Calculated properties

Formula, Symmetry, Theory, Result
Ge5 S3 Se3, Cm, PET-OMat-S (machine-learned potential), unit-cell volume 497.1 Å³; number of atoms in the cell 22
CaPdPO6, P312, LDA, unit cell volume 99.05 Å³; number of atoms in the cell 9
Hg2CdTe3, P3m1, PBEsol, volume of the unit cell (Z = 1) 206.9 Å³
K2SrTa2O7, I4/mmm, MS2, volume of the conventional unit cell (24 atoms) 346.0 Å³
Bi1 Pb1 Ru1, Fdd2, SOGGA, cell volume (48 atoms) 1125 Å³
Cu1 In5 Ni4, P4/m, r2SCAN, cell volume (10 atoms) 154.2 Å³
Al6 Nb1 Ti1, P4/mmm, r2SCAN, unit cell volume (Z = 1) 125.7 Å³
B9 C1 Ti5, Amm2, r2SCAN, cell volume 251.7 Å³; number of formula units Z 2; volume per atom 8.390 Å³
Al2 As1 Ga2 P3, Fmm2, SevenNet-0 (machine-learned potential), cell volume V 687.9 Å³; number of atoms in the cell 32
SrTa2O6, I4/mmm, r2SCAN, volume of the unit cell (Z = 8) 988.6 Å³
H6 Mg1 S14 Sc8 Se2, C2, r2SCAN, unit cell volume 1278 Å³; number of formula units Z 2; volume per atom 20.61 Å³
β-plumbous oxide, Pbcm, rev-vdW-DF2, cell volume V (8 atoms) 154.9 Å³